Computed values

At the r2SCAN meta-GGA level, Co₃Ga₂Mn (space group Cmmm, No. 65) shows a density of states within about 0.4 eV of the Fermi energy of 0.640 states/eV per atom, a spin polarization near the Fermi level of 4.56 % and a highest spin magnetic moment among all atomic sites of 3.265 μB.

According to DFT-LDA, HfSnSe2Te2 (space group Pm) (-2% biaxial strain in the (001) plane) has a density of states within about 0.4 eV of the Fermi energy of 0.314 states/eV per atom.

At the WC level, CrHf₂MnZr₂ (space group Cmcm, No. 63) (same cell size and shape as Zr₂CrTi₂Mn) shows a density of states within about 0.4 eV of the Fermi energy of 1.006 states/eV per atom.

According to TM, HfTe₈TiZr₂ (space group P2/m, No. 10) (under an applied pressure of 4 GPa) has a density of states within about 0.4 eV of the Fermi energy of 0.361 states/eV per atom.

According to r2SCAN+D3(BJ), NbS₈SnTi₂ (space group P2/m, No. 10) has a density of states within about 0.4 eV of the Fermi energy of 0.318 states/eV per atom, a GH of 28.08 GPa, a VRH Young's modulus of 68.78 GPa and a ν_VRH of 0.225.

At the SOGGA level, a neutral interstitial H atom (Hᵢ) in Ca₃N (space group P6₃/mcm, No. 193) (24-site supercell) shows a density of states within about 0.4 eV of the Fermi energy of 0.515 states/eV per atom.

According to r2SCAN meta-GGA, a B-for-C substitution (B_C) in alpha-C₂SiTi₃ (on 1 of 16 sublattice sites) has a density of states within about 0.4 eV of the Fermi energy of 0.291 states/eV per atom.

According to DFT-LDA, a Ni-for-Mn substitution (Ni_Mn) (4-fold site) in Mn₃S₈Y₃ (space group R-3m, No. 166) (on 1 of 6 sublattice sites) (remark: not the ground state) has a density of states within about 0.4 eV of the Fermi energy of 0.454 states/eV per atom, a spin polarization near the Fermi level of 3.00 %, a net magnetic moment of the simulation cell (spin only) of 22.23 μB and a highest spin magnetic moment among all atomic sites of 4.016 μB.

According to r2SCAN meta-GGA, a neutral Sr-on-Ba antisite (Sr_Ba) (next to 3 Ba, 12 Mg and 1 Sr) in ordered Ba₀.₇₅Sr₀.₂₅Mg₂ (space group P3m1, No. 156) (36-site supercell) has a density of states within about 0.4 eV of the Fermi energy of 0.744 states/eV per atom.

At the DFT (PBEsol) level, a Zn-for-Au substitution (Zn_Au) in Au₂Nb₃ (space group I4/mmm, No. 139) (on 1 of 10 sublattice sites) shows a density of states within about 0.4 eV of the Fermi energy of 0.620 states/eV per atom.

According to HSE06 hybrid DFT, Ge substituting for C (next to 3 Ta and 3 V) in Ta3V2C5 (space group C2/m) (1 in 15) has a density of states within about 0.4 eV of the Fermi energy of 0.232 states/eV per atom.

According to DFT-LDA, a neutral Ni-on-Ta antisite (Ni_Ta) in NiSiTa (space group Pnma, No. 62) (24-site supercell) has a density of states within about 0.4 eV of the Fermi energy of 0.558 states/eV per atom.

According to DFT-LDA, MoS₂Se₆Ti₂W (space group Pmm2, No. 25) ((010)-plane biaxial strain: -1%) has a density of states within about 0.4 eV of the Fermi energy of 0.584 states/eV per atom.

According to r2SCAN meta-GGA, a Sb-for-Zr substitution (Sb_Zr) (6-fold site) in hexagonal OZr (x_Sb = 5.56%) has a density of states within about 0.4 eV of the Fermi energy of 0.106 states/eV per atom.

According to DFT (PBEsol), Rh₉Ta₂Zr (space group P-3m1, No. 164) ([11-20] axis strained by +2%, remaining dimensions unchanged) has a density of states within about 0.4 eV of the Fermi energy of 0.712 states/eV per atom, a strain-induced change in total energy of 8.677 meV per atom and a stress along the uniaxial loading direction (positive for tension) of 9.230 GPa.

According to DFT (PBEsol), La4NbZrO10 (space group Amm2) has a density of states within about 0.4 eV of the Fermi energy of 0.365 states/eV per atom.